Simulation summary

MoSi2Zr3 (Fmm2) by PBEsol+DMFT → electronic heat capacity coefficient γ 9.750 mJ/(mol K²)
MoNbO5 (Amm2), under 2 GPa pressure by PBEsol+DMFT → electronic heat capacity coefficient γ 16.751 mJ/(mol K²)